Task: estimate the PBE0 result for Al on Zr's site next to Ta on Zr's site in monoclinic ZrO2 (P21/c).
Answer: transition level above valence band (+1/0) 1.07 eV and transition level above valence band (0/-1) 5.20 eV

Task: estimate the HSE06 result for S vacancy in MgCd4S5 (R3m) (site 3a at 0 0 0.15).
Answer: transition level above valence band (+2/0) 1.28 eV and transition level below conduction band (+2/0) 1.10 eV

Task: estimate the r²SCAN with HSE06 band edges result for interstitial H in Ca3InP3 (Pnma).
Answer: transition level above valence band (+1/-1) 1.12 eV and transition level below conduction band (+1/-1) 0.56 eV

Task: estimate the HSE06 result for Al_Sb in monoclinic Cs3Al2Sb3 (P2_1/m) (2e Wyckoff site, (x, y, z) = (0.32, 0.25, 0.46)).
Answer: transition level above valence band (+2/+1) 0.33 eV, transition level below conduction band (+2/+1) 0.93 eV, transition level above valence band (+1/0) 0.44 eV, transition level below conduction band (+1/0) 0.81 eV, transition level above valence band (0/-1) 1.09 eV and transition level below conduction band (0/-1) 0.17 eV